DFT results

Compound	Symmetry	Case	Functional	Remark	Result	expt.
intermetallic ScTiZn2	P4/mmm, #123	-	r²SCAN	-	E_f -0.3 eV/atom	-
a-Si–B–O–N (24.3 at.% Si, 12.5 at.% B, 55 at.% O and 8.2 at.% N)	-	-	r2SCAN+rVV10	a learned potential made the glass; the cells have voids	electronic contribution to the dielectric constant 2.28; static dielectric constant ε0 3.97	-
Ca4N2Te	Cmcm	-	r2SCAN shifted to the HSE06 gap	-	computed absorption threshold measured from the band-gap energy 0.15 eV; direct absorption edge (α = 10 μm⁻¹) 2.26 eV; 589 nm absorption coefficient due to k-conserving transitions 7.2 per μm; ideal solar conversion efficiency of a 0.5 micron thick PV cell without phonon-assisted absorption 25.7 %	-
magnesium titanium tantalum nitride MgTi2Ta2N6	C2, #5	-	r²SCAN	-	net spin moment 0.0 μB/atom	-
AgAlO2	I-42d	-	HSE06	-	computed band-gap energy 2.3 eV	AgAlO2 (orthorhombic β, Pna21): band gap 2.95 eV
SmCoB5O10	P21/c, #14	-	r2SCAN+U	-	stiffness coefficient c46 -1.5 GPa	-
Fm-3m Ni(110) on Pm-3m Ca3BiN(110)	-	-	r2SCAN+rVV10	this method failed a lab check: work of separation	work per unit area to separate the interface into two free surfaces 1.49 J/m²	-
intermetallic NaBaBi	P-62m, #189	conduction electrons	HSE06+SOC	-	maximum power factor per unit relaxation time (PF/τ) for Seebeck magnitudes ≥ 100 μV/K at 300 K 1.0 ×10¹⁰ W/(m K² s); maximum power factor per unit relaxation time (PF/τ) for Seebeck magnitudes ≥ 100 μV/K at 600 K 2.9 ×10¹⁰ W/(m K² s); maximum power factor per unit relaxation time (PF/τ) for Seebeck magnitudes ≥ 100 μV/K at 900 K 16 ×10¹⁰ W/(m K² s)	-
calcium lutetium oxide CaLu2O4	Pnma, #62	lutetium-on-calcium antisite, in the growth environment that most promotes this defect	r2SCAN with HSE06 band edges	-	formation energy at the VBM for charge state +1 -3.79 eV; formation energy at the VBM for charge state -1 6.30 eV	-
P4/mbm KAlF4(001) on Pnna GeAsSe(001)	-	-	r2SCAN+rVV10 with HSE06 band edges	-	valence band step from GeAsSe to KAlF4 -2.39 eV; conduction band step from GeAsSe to KAlF4 5.04 eV	-
potassium thorium tin telluride K2ThSnTe4	P2/m, #10	-	r2SCAN+rVV10	-	mean atomic volume 37 Å³ per atom	-
beta-PbO2	P42/mnm, #136	uniaxially strained by -0.75% along [100]	r²SCAN	-	frequency of the lowest Γ-point optical mode (negative values denote imaginary frequencies) 44.69 1/cm	-
rock-salt AmSb	-	-	r2SCAN+rVV10	-	number of electrons in occupied 6d states per Am atom 2.0; number of electrons in occupied 5f states per Am atom 6.6; occupied Am 5f band centre relative to EF -0.56 eV; number of electrons in occupied 5s states per Sb atom 1.4; occupied Sb 5s band centre relative to EF -8.48 eV; number of electrons in occupied 5p states per Sb atom 3.4	-
intermetallic Y3Pd2In3	P31m, #157	neutral yttrium-on-indium antisite, 24-atom simulation cell	HSEsol	-	density of states within about 0.4 eV of the Fermi energy 0.474 states/eV per atom	-
barium indium selenide BaIn4Se7	Pmn21, #31	-	HSE06	-	E_f -0.9 eV/atom	-
intermetallic MnCu2Au2	C2/m, #12	-	r2SCAN+SOC	-	gold orbital moment m_orb for the [0.34 0 1] spin direction 0.022 Bohr magnetons; orbital magnetic moment of gold with spins along the b axis 0.019 Bohr magnetons	-